Calculations on BaCu in P63/mmc with r2SCAN+rVV10 yield a conventional cell volume (Z = 4) of 278.5 Å³.
With DFT (r2SCAN), we obtain for Mg3InH2 in P4mm a cell volume of 94.92 Å³ and a number of atoms in the cell of 6.